Cu₂CdSiTeSe₃ (space group Cm, No. 8) by r2SCAN -> single-crystal elastic constant C44 34.8 GPa, single-crystal elastic constant C55 34.7 GPa, single-crystal elastic constant C66 16.2 GPa, single-crystal elastic constant C15 0.6 GPa, single-crystal elastic constant C25 -0.3 GPa, single-crystal elastic constant C35 0.5 GPa
KH₂I (space group Pmmn, No. 59) by BEEF-vdW (remark: doubtful: it relaxed to a cell whose proportions differ from the given one's by over 8%; without LO-TO splitting) -> ω_max(Γ) 4424 cm^-1